Computed values

Compound & Space group & experimental value & Method & Result \\
\hline
Ga₂PSb & P4̄m2, tetragonal & - & revTPSS & computed smallest direct gap 0.202 eV \\
manganese gallium sulfide Mn₂Ga₂S₅ & P3̄m1, trigonal & density 3.73 g/cm³ (trigonal) & r²SCAN+rVV10 & density ρ 3.83 g/cm³; formation energy ΔEcp relative to the most competing phases 14 meV atom⁻¹; atomisation energy per atom 4.10 eV/atom \\